formula & symmetry & theory & remark & result \\
\hline
Tm2Au2Sn & P42/mnm & r²SCAN & 4f moments left out & net moment per formula unit 0.00 μB \\
Li2LuScO4 & #13 & r²SCAN & - & total magnetic moment 0.00 μB/formula unit \\
Ir4Co & I4/m & SCAN+rVV10 & other calculations of this phase find no net moment & total magnetic moment per formula unit 2.24 μB \\
MnAg2Au2 & #12 & r²SCAN & - & magnetic moment per formula unit 4.36 μB \\
Cs5PdO2Se & #123 & r²SCAN+rVV10 & - & total magnetic moment per formula unit 1.00 μB \\
Ag2MgGeS4 & #121 & r²SCAN & - & magnetic moment 0.00 μB per formula unit \\
ZnInAsTe & Pmm2 & HSE06 & - & magnetic moment 0.00 μB/formula unit \\
Y4Co3NiSn2 & #8 & HSE06 & another spin order may be lower & net moment 3.81 μB/formula unit \\
ReAlSi & #62 & r²SCAN & - & total spin moment 0.00 μB per formula unit \\
Ni5Co2Sn & #139 & r²SCAN & another spin order may be lower & total spin moment per formula unit 6.08 μB \\
YTeI & #59 & rev-vdW-DF2 & - & magnetic moment 0.00 μB/formula unit \\
Fe2Co3Si & #65 & r²SCAN & - & magnetic moment 10.71 μB per formula unit \\